Simulation summary

1. PtNiSr3O6 (space group R-3c, No. 167): r2SCAN+U cell volume (hexagonal axes, Z = 6) 891.7 Å³
2. MoV (space group Pm-3m, No. 221): vdW-DF3-opt2 cell volume (2 atoms) 28.34 Å³, volume per atom 14.17 Å³
3. Ge7C3 (space group Imm2, No. 44): r²SCAN cell volume (Z = 2) 316.3 Å³
4. Cu2YGd3O8 (space group Amm2, No. 38): r²SCAN cell volume (28 atoms) 353.9 Å³
5. MnMoP2 (space group P63/mmc): PET-OMat-S (machine-learned potential) cell volume (Z = 2) 108.3 Å³
6. KCoF3 (space group P4/mmm): PBEsol cell volume (Z = 1) 65.43 Å³
7. MgLi2I4 (space group Cmmm, No. 65): PET-OMAD-S+D3(BJ) (machine-learned potential) cell volume (14 atoms) 377.8 Å³, volume per atom 26.98 Å³
8. LiV7 (space group I4/mmm, No. 139): PET-OMAD-S (machine-learned potential) cell volume 205.5 Å³, number of formula units Z 2
9. SbB7P8 (space group Pmm2, No. 25): PBE+D3(BJ) cell volume 256.8 Å³, number of formula units Z 1
10. CoNi3Ge3Sb (space group Pm): r²SCAN cell volume 114.2 Å³, number of formula units Z 1
11. Rb3KI4 (space group Pm-3m): PBE cell volume (8 atoms) 411.6 Å³, volume per atom 51.45 Å³
12. Ba3ZnHgP4 (space group Cm): PBEsol cell volume (18 atoms) 465.4 Å³
13. GaCaLiF6 (space group P-31c, No. 163): PET-MAD-S 1.6 (machine-learned potential) cell volume (18 atoms) 217.3 Å³, volume per atom 12.07 Å³
14. NbHf2N3 (space group Immm, No. 71): MACE-MPA-0 (machine-learned potential) cell volume 137.9 Å³, number of formula units Z 2
15. GaCoMg (space group I4mm, No. 107): HISS (remark: doubtful) cell volume (Z = 2) 93.27 Å³
16. SrRbCl3 (space group P4/mmm, No. 123): r2SCAN+rVV10 cell volume 156.7 Å³, number of formula units Z 1